Simulation summary

Formula	Symmetry	Theory	Permittivity at 633 nm (ε1)	Permittivity at 633 nm (ε2)
Al2Ag4Mg3	C2/m, No. 12	DFT (r2SCAN)	-14	22
TaTiS3	P21/m, No. 11	DFT (r2SCAN)	3.3	7.1
Pt6LaB2	P6/mmm, No. 191	DFT (r2SCAN)	7.0	16
SnFe4Ti	F-43m, No. 216	DFT (r2SCAN)	-2.0	23
AlZn2Pt2PdHf3	Amm2, No. 38	DFT (r2SCAN)	9.4	26
Pd4YP2	Cmmm, No. 65	DFT (r2SCAN)	-3.9	15
AlInSc2C	P4/mmm, No. 123	DFT (r2SCAN)	3.4	22
Y3RhZn8	R3m	DFT (r2SCAN)	-0.96	21
Sr2RhPdGa4	Amm2	DFT (r2SCAN)	-7.7	10
GaCu6Ba2Si	R-3m, No. 166	DFT (r2SCAN)	-5.7	12
SnRuMg2	P63/mmc, No. 194	DFT (r2SCAN)	-2.4	10
AgLaC	C2/m, No. 12	DFT (r2SCAN)	-1.7	13
Sn6PdLa2	Amm2, No. 38	DFT (r2SCAN)	-0.87	18
Be13Mg	Fm-3c, No. 226	DFT (r2SCAN)	11	33
Ru5Ta4Mg	P4/mmm, No. 123	DFT (r2SCAN)	14	19
Ir7V3	C2/m, No. 12	DFT (r2SCAN)	1.5	46